Within HSE06, C3H3N7O3 in P-1 is found to have a calculated direct band gap of 4.28 eV and a calculated electronic band gap Eg with SOC included of 4.25 eV.
Within HSE06, nickel aluminum chromium oxide (NiAlCrO4) in P4122 is found to have a calculated direct band gap of 5.02 eV.
intermetallic Cs2In3 in I4/mmm was studied in r²SCAN+rVV10, where its calculated direct band gap equals 0.07 eV.
RhTe6I3 in R-3c was studied in HSE06, where its calculated direct band gap equals 1.43 eV, its calculated electronic band gap Eg with SOC included equals 1.28 eV and its calculated direct gap Eg,dir with spin-orbit coupling included equals 1.31 eV.